{"formula": "Pt7 Rh9 Ta4", "sg": "Pmm2", "xc": "r2SCAN", "unit-cell volume (Z = 1) [Å³]": 297.0}
{"formula": "Cs2 Ga2 O1 P2", "sg": "C2/m", "xc": "SevenNet-l3i5 (machine-learned potential)", "unit-cell volume [Å³]": 373.2, "number of atoms in the cell": 14, "volume per atom [Å³]": 26.65}
{"formula": "wurtzite GaAs", "sg": "P63mc", "xc": "PBE+D3(BJ)", "unit-cell volume [Å³]": 91.64, "number of formula units Z": 2}
{"formula": "Sc2ZrTe4", "sg": "Cmmm", "xc": "PET-OMat-S (machine-learned potential)", "unit-cell volume [Å³]": 393.3, "number of formula units Z": 2}
{"formula": "Ni2CuSn", "sg": "Ama2", "xc": "MACE-MPA-0 (machine-learned potential)", "unit-cell volume (16 atoms) [Å³]": 213.7}
{"formula": "As4 Cd1 In4 Se1", "sg": "R3m", "xc": "r2SCANh", "unit-cell volume (hexagonal axes, Z = 3) [Å³]": 850.2}
{"formula": "double perovskite Cs2CuSbCl6", "xc": "GAM", "unit-cell volume [Å³]": 1209, "number of atoms in the cell": 40, "volume per atom [Å³]": 30.21}
{"formula": "GaP (gallium(III) phosphide)", "xc": "PBEsol+D3", "unit-cell volume (8 atoms) [Å³]": 160.9}